1. Ni$_5$LaSi$_2$ (Immm): r2SCAN bulk modulus B 145 GPa
2. Al$_3$GaP$_3$Sb (P3m1): GFN1-xTB (tight binding) bulk modulus B 70 GPa
3. Mg$_3$Ca$_4$H$_{14}$ (P$\bar{6}$2m): r2SCAN bulk modulus B 50 GPa
4. Al$_2$La$_6$N (Fm$\bar{3}$m): r2SCAN bulk modulus B 42 GPa
5. BaMg5Ge3 (Cmcm): r2SCAN bulk modulus B 48 GPa
6. GaBaF$_5$ (P2$_1$2$_1$2$_1$): r2SCAN bulk modulus B 47 GPa
7. RhCaTeO$_6$ (P312): r2SCAN bulk modulus B 112 GPa
8. CaYAg2Ga4 (Amm2): PBEsol bulk modulus B 78 GPa
9. In$_3$MnLa$_3$Ge$_2$ (P$\bar{6}$2m): r2SCAN bulk modulus B 66 GPa
10. NiLuGe$_2$ (Cmcm): r2SCAN bulk modulus B 114 GPa
11. ZnNi$_2$Ta (P4/mmm): r2SCAN bulk modulus B 193 GPa
12. SnCuRhHf (F$\bar{4}$3m): r2SCAN bulk modulus B 168 GPa
13. Hf2VWC4 (C2/m): SevenNet-0 (machine-learned potential) bulk modulus B 284 GPa
14. Pd$_4$Sc$_3$Si$_4$ (Immm): r2SCAN bulk modulus B 147 GPa
15. Ni$_{12}$GdB$_6$ (R$\bar{3}$m): r2SCAN bulk modulus B 213 GPa
16. Li2Ag4Mg3Cd3F18 (P4/mbm): r²SCAN+rVV10 bulk modulus B 92 GPa